[DFT-PBEsol] Mg4SnGeSi2O12 (P1, no. 1): volume of the conventional unit cell = 238.3 Å³, number of formula units Z = 1
[r²SCAN+rVV10] ordered Ge0.75Sn0.25 (P3m1, no. 156): cell volume V = 102.5 Å³, number of atoms in the cell = 4
[DFT-r2SCAN] NbTi3Si2Ge2 (Pmmm, no. 47): volume of the conventional unit cell (Z = 1) = 125.0 Å³, volume per atom = 15.63 Å³
[DFT-PBEsol] rhombohedral Ba2BiTaO6: unit cell volume (hexagonal axes) = 468.8 Å³, number of formula units Z = 3
[optB88-vdW] La2IrTe (R-3m): unit cell volume (hexagonal axes) = 366.4 Å³, number of atoms in the cell = 12
[DFT-HSE06] ordered AgBr0.25Cl0.75 (Pm-3m, no. 221): unit cell volume = 181.9 Å³, number of atoms in the cell = 8, volume per atom = 22.74 Å³
[r²SCAN+rVV10] K2Pb2SeS2 (C2/m, no. 12): unit cell volume (Z = 2) = 449.8 Å³, volume per atom = 32.13 Å³
[MACE-MPA-0 (machine-learned potential)] HfScIr2 (Fm-3m, no. 225): volume of the conventional unit cell = 276.6 Å³, number of formula units Z = 4
[DFT-r2SCAN] LaYMo2N6 (Pm, no. 6): unit-cell volume (Z = 1) = 161.4 Å³
[r²SCAN+U] TlMnIn2O6 (P1): volume of the conventional unit cell (Z = 1) = 125.6 Å³
[r²SCAN+D3(BJ)-ATM] CsScS2O8 (P-3m1, no. 164): unit cell volume (Z = 1) = 202.3 Å³
[DFT-r2SCAN] YWF6 (Fm-3m, no. 225): unit cell volume = 597.1 Å³, number of formula units Z = 4, volume per atom = 18.66 Å³
[DFT-r2SCAN] Bi2O2Se (I4/mmm, no. 139): volume of the conventional unit cell = 186.2 Å³, number of formula units Z = 2
[DFT-HSE06] defect chalcopyrite HgGa2S4: unit-cell volume = 323.5 Å³, number of atoms in the cell = 14
[DFT-HSE06] Ta4Mo3 (P6/mmm, no. 191): unit cell volume (7 atoms) = 121.4 Å³, volume per atom = 17.35 Å³
[DFT-PBEsol] RbNa2Sc3S6 (Cm, no. 8): conventional cell volume = 515.3 Å³, number of formula units Z = 2, volume per atom = 21.47 Å³
[PET-OMat-S (machine-learned potential)] HfO2 (Pbca, no. 61): unit cell volume = 316.7 Å³, number of atoms in the cell = 24, volume per atom = 13.20 Å³
[DFT-PBEsol] Pt6NiIrSi8 (Cm, no. 8): unit cell volume = 461.3 Å³, number of formula units Z = 2
[SevenNet-0 (machine-learned potential)] LaMoP3 (Ama2, no. 40) (remark: doubtful: it relaxed to a cell whose proportions differ from the given one's by over 8%): cell volume V = 470.3 Å³, number of formula units Z = 4
[DFT-PBEsol] Sr2HfZrO6 (P4/mmm): cell volume V (10 atoms) = 139.3 Å³, volume per atom = 13.93 Å³
[DFT (LDA)] Co2Sn3Si (Pn-3m): unit cell volume = 204.2 Å³, number of formula units Z = 2, volume per atom = 17.02 Å³
[r²SCAN+U] CsSrCrO4 (P21/m): cell volume V (14 atoms) = 274.0 Å³, volume per atom = 19.57 Å³
[PBE+D3(BJ)] 2H-SnS2 (P-3m1): unit-cell volume (3 atoms) = 67.40 Å³
[GAM] Mn3Co (Pm-3m, no. 221) (remark: doubtful: a missing or small moment may come from starting with too little spin, or none): conventional cell volume = 41.79 Å³, number of formula units Z = 1
[DFT-PBEsol] MoSO4 (Cmmm, no. 65): volume of the conventional unit cell = 126.2 Å³, number of formula units Z = 2
[DFT (LDA)] LaMnSbO6 (P312): conventional cell volume (Z = 1) = 116.3 Å³, volume per atom = 12.92 Å³
[DFT-r2SCAN] La2Pt4CuAs3 (P-4m2, no. 115): unit-cell volume = 192.9 Å³, number of formula units Z = 1
[revTPSS] inverse Heusler Fe2CoSi (F-43m, no. 216): volume of the conventional unit cell = 170.1 Å³, number of formula units Z = 4, volume per atom = 10.63 Å³
[optB86b-vdW] K2Sr2Sb4I3 (I4/mmm, no. 139): unit-cell volume (22 atoms) = 771.3 Å³
[r²SCAN+rVV10] RbGeIO6 (P312, no. 149): volume of the unit cell (Z = 1) = 138.6 Å³, volume per atom = 15.40 Å³
[DFT-r2SCAN] Ir4Pt4BeSi3 (P-43m, no. 215): volume of the conventional unit cell = 175.1 Å³, number of atoms in the cell = 12
[DFT-r2SCAN] YLuH4S4Cl2 (Pm, no. 6): unit-cell volume (Z = 1) = 222.7 Å³, volume per atom = 18.56 Å³